Calculated properties

## HgAg$_2$SiSe$_4$ (space group Pmn2$_1$, no. 31)
PBEsol results
lowest optical phonon at the zone centre (negative if imaginary): 15.91 cm⁻¹

## high-temperature GeSe$_2$, As on the Ge site, crystallographic site 4e, x/a = 0.16, y/b = 0.5, z/c = 0.3
r2SCAN+rVV10 with HSE06 band edges results
zero phonon line (hole capture at charge -1): 1.45 eV
relaxation energy (hole capture at charge -1): 0.37 eV
mean phonon energy (hole capture at charge -1): 20 meV
lower bound on the Huang Rhys factor (hole capture at charge -1): 19.0
classical barrier to nonradiative capture (hole capture at charge -1): 0.78 eV
emission peak if radiative (hole capture at charge -1): 1.08 eV

## Be$_5$Pt (space group F$\bar{4}$3m, no. 216)
r2SCAN + SOC results
remark: The undoped crystal's own electrons and holes change the coefficient by 10 μV/K or more up to 10¹⁹ per cm³ at 300 K, up to 10²⁰ at 600 K and up to 10²⁰ at 900 K, and the second set's often at heavier doping and lower temperature too. Those values hang on the gap, and on giving electrons and holes the same relaxation time. HSE06 gives these bands a gap of 0.31 eV
undoped conductivity over relaxation time (300 K): 1.1 ×10¹⁸ per Ω m s
undoped conductivity over relaxation time (600 K): 7.9 ×10¹⁸ per Ω m s
undoped conductivity over relaxation time (900 K): 19 ×10¹⁸ per Ω m s

## HfZrTi (space group P63/mmc)
r2SCAN results
elastic constant (C11): 163 GPa
elastic constant (C12): 51.2 GPa
elastic constant (C13): 51.4 GPa
elastic constant (C33): 237 GPa
elastic constant (C44): 56.4 GPa

## Ta(110) [Im$\bar{3}$m] with a Cu$_3$Al(100) [Pmmn] overlayer
r2SCAN+rVV10 results
work of separation: 4.23 J/m²
shortest distance across: 2.68 Å
contact potential: -0.0221 eV

## Ga$_3$CuNi$_6$ (space group P2$_1$/m, no. 11)
r2SCAN results
formation energy: -0.3 eV per atom

## ScTe (space group R$\bar{3}$m, no. 166)
r2SCAN+rVV10 results
density: 5.69 g/cm³
energy above competing phases: 13 meV/atom
cohesive energy: 4.71 eV/atom
states at Fermi level: 0.72 per eV per atom
measured: ScTe (hexagonal, P63/mmc): density = 5.65 g/cm³ (298 K)

## AlBiSe (space group P2$_1$/m, no. 11)
r2SCAN+rVV10 shifted to the HSE06 gap results
refractive index at 589 nm (along b): 3.44
refractive index at 589 nm (at 43° from a): 3.48
refractive index at 589 nm (at 28° from c): 3.82

## Nb$_2$Cs$_3$Br$_9$ (space group P6$_3$/mmc, no. 194), at a temperature of 300 K
r2SCAN+rVV10 results
lattice thermal conductivity (a): 0.41 W/(m K)
lattice thermal conductivity (b): 0.41 W/(m K)
lattice thermal conductivity (c): 0.44 W/(m K)

## TiS$_3$ (space group Cmcm, no. 63), under biaxial strain of +1.5% in the (010) plane, other dimensions fixed
PET-MAD-S 1.6+D3(BJ) (machine-learned potential) results
lowest optical phonon at the zone centre (negative if imaginary): 69.65 cm⁻¹

## PaNiNaSe$_3$ (space group Cmcm, no. 63)
r2SCAN results
energy above hull: 0.0 meV/atom
cohesive energy: 4.58 eV/atom
density: 6.56 g/cm³
formation energy with spin-orbit coupling: -1.303 eV/atom

## Ba$_3$Li$_4$As$_4$ (space group Immm, no. 71), at a temperature of 300 K
r2SCAN results
lattice thermal conductivity: 1.5 W/(m K)
isotopically pure lattice thermal conductivity: 1.5 W/(m K)
lattice thermal conductivity in 100 nm grains: 1.2 W/(m K)
lattice thermal diffusivity: 0.94 mm²/s
isochoric heat capacity: 1.59 MJ/(m³ K)
heat capacity weighted anharmonic linewidth percent of frequency: 3.0

## K2PdF6 (space group P-3m1)
r2SCAN results
elastic constant (C11): 66.1 GPa
elastic constant (C12): 22.4 GPa
elastic constant (C13): 18.9 GPa
elastic constant (C33): 47.9 GPa
elastic constant (C44): 11.9 GPa
elastic constant (C14): -3.7 GPa

## Cd$_3$MgTe$_4$ (space group P$\bar{4}$3m, no. 215), Co on the Mg site, growth conditions most conducive to defect formation
r2SCAN+rVV10 with HSE06 band edges results
formation energy with Fermi level in mid gap: 0.49 eV

## PtGaAlIn$_6$O$_8$ (space group F$\bar{4}$3m, no. 216)
PBEsol results
formation energy: -1.6 eV per atom

## WInMg$_2$O$_6$ (space group P1, no. 1)
r2SCAN+U results
elastic constant (C44): 80.3 GPa
elastic constant (C55): 75.7 GPa
elastic constant (C66): 85.3 GPa
elastic constant (C14): 7.6 GPa
elastic constant (C15): -7.4 GPa
elastic constant (C16): 7.2 GPa

## SnIn$_3$Ba$_2$ (space group Pmm2, no. 25)
r2SCAN results
field gradient Vzz (Sn): -9.88 ×10²¹ V/m²
field gradient's asymmetry (Sn): 0.33

## ZnMgO$_2$ (space group Pmc2$_1$, no. 26)
r2SCAN results
specific heat at 300 K: 0.630 J/(g K)

## AlZnLa$_3$S$_7$ (space group P6$_3$, no. 173), at a temperature of 300 K
r2SCAN results
cubic forces at classical thermal displacements percent of harmonic: 18
four phonon percent of heat carrying phonons scattering: 7
tunnelling percent of conductivity: 11

## Ba$_3$Ge$_2$Sb$_2$ (space group Immm, no. 71)
r2SCAN+rVV10 results
states at the Fermi level: 0.44 per eV per atom

## RhScF$_6$ (space group R$\bar{3}$, no. 148), Rh interstitial
r2SCAN with HSE06 band edges results
transition level above valence band (+3/+2): 0.32 eV
transition level below conduction band (+3/+2): 4.00 eV
transition level above valence band (+2/+1): 1.43 eV
transition level below conduction band (+2/+1): 2.89 eV
transition level above valence band (+1/0): 2.65 eV
transition level below conduction band (+1/0): 1.68 eV

## a-Si-Al-O-N (cation ratio Si:Al = 91:9, N/(N+O) = 0.73)
r2SCAN+rVV10 results
remark: a learned potential made the glass
Cahill-Pohl minimum thermal conductivity at 300 K: 1.5 W/(m K)
Cahill-Pohl minimum thermal conductivity at high temperature: 2.2 W/(m K)
longitudinal speed of sound: 9.33 km/s
transverse speed of sound: 5.43 km/s

## RhAgCs$_2$Cl$_6$ (space group P$\bar{3}$m1, no. 164), (10$\bar{1}$0)-plane biaxial strain: +1%
PBEsol results
lowest optical phonon at the zone centre (negative if imaginary): 41.60 cm⁻¹
mean electronic relative permittivity: 3.359
long-wavelength refractive index (mean over directions): 1.833

## (10$\bar{1}$0) TiAs surface (space group P6$_3$/mmc, no. 194), terminated by As (out of Ti$_2$As), with 2 Ti (out of Ti$_2$As) and 2 As beneath
r2SCAN results
outer atoms move out from slab middle (As): -0.12 Å